When ordered Cs0.5Na0.5GeF3 (Pm) is calculated with DFT (r2SCAN), the calculated bandgap is 4.25 eV. When Sc5PdGa4 (P4/mmm) is calculated with hybrid DFT (HSE06), the calculated bandgap is 0.00 eV. When the (100) face of Nb7Ru (I4/mmm) (11.4 Å thick) is calculated with HSE12s, the calculated bandgap is 0.00 eV. When MnZrS3 (P21/m) is calculated with PBEsol+SOC, the calculated bandgap is 0.00 eV. When Tl2In2Se3 (C2/m) is calculated with r2SCAN+rVV10, the calculated bandgap is 0.00 eV. We ran hybrid DFT (HSE06) on ordered Mg0.5Zn0.5Te (P3m1) and found that its calculated bandgap is 1.88 eV. When Cr2VTe6 (C2/m) is calculated with hybrid DFT (HSE06), the calculated bandgap is 0.00 eV. When CaCd7O8 (P3m1) is calculated with GW (G₀W₀@HSE06), the calculated bandgap is 1.67 eV. When PdSnF6 (R-3) is calculated with DFT (r2SCAN), the calculated bandgap is 2.43 eV. When K6NaF8 (P-31m) is calculated with hybrid DFT (HSE06), the calculated bandgap is 0.00 eV. We ran MS-PBEl on Hf2B3 (Cmcm) and found that its calculated bandgap is 0.00 eV. We ran DFT (r2SCAN) on RuPtAgAl (F-43m) and found that its calculated bandgap is 0.00 eV. When CaSnSe2F (P4/nmm) is calculated with hybrid DFT (HSE06), the calculated bandgap is 0.00 eV. When Ca3(BO3)2 (R-3c) is calculated with DFT (r2SCAN), the calculated bandgap is 5.67 eV. When HgInPSe (Pmn21) is calculated with DFT (r2SCAN), the calculated bandgap is 0.27 eV. When In3Ga4AlAs8 (Pm) (-1% biaxial strain in the (010) plane) is calculated with DFT (PBEsol), the calculated bandgap is 0.00 eV. We ran hybrid DFT (HSE06) on InGaPSb (P3m1) (on the lattice of InGaAsSb) and found that its calculated bandgap is 0.00 eV. When LiBiMgF6 (P-31c) is calculated with hybrid DFT (HSE06), the calculated bandgap is 6.65 eV. When SmBiW2O9 (Pnma) is calculated with rVV10 (remark: 4f levels left out), the calculated bandgap is 2.84 eV. When the (100) face of Fr2MgF4 (I4/mmm) (8.4 Å thick) is calculated with hybrid DFT (HSE06), the calculated bandgap is 6.18 eV. We ran r2SCAN+DMFT at 600 K, paramagnetic on rutile MnF2 (P42/mnm) (on the r2SCAN+U structure) and found that its calculated bandgap is 5.70 eV. In experiments on it, the band gap is 9.0 eV (rutile). When LiPbCrO4 (Imma) is calculated with r2SCAN+U, the calculated bandgap is 1.30 eV. When VPd2Zn (Fmmm) is calculated with DFT (r2SCAN), the calculated bandgap is 0.00 eV. When C18H12BrN3O3 (P-1) is calculated with DD-PBE0+SOC, the calculated bandgap is 4.25 eV.